Crystal & Space group & System & Method & Result \\
\hline
Y₄NiSb & P2₁/m & - & r²SCAN & average Bader volume of Y 21.4 Å^3; average Bader volume of Ni 32.8 Å^3; average Bader volume of Sb 43.7 Å^3 \\
FeRh₁₀B₃ & Fm3̄m & double counting: fixed, kelvin: 600 & r2SCAN+DMFT at 600 K with a fixed double counting, paramagnetic & PM-state E_gap (DMFT) 0.0 eV; maximum single-axis long-lived local moment of the paramagnetic phase from DMFT 2.96 μB; largest equal-time local moment ⟨m_z²⟩^(1/2) from dynamical mean-field theory (DMFT) 3.11 μB \\
RbKHgTe & F4̄3m & - & HSE & min. optical phonon freq. at Γ (imag. as negative) 36.11 cm^-1 \\
NbW₃Co₂Ni₂Ge₄ & Pm & - & r²SCAN & heat of formation -0.1 eV per atom \\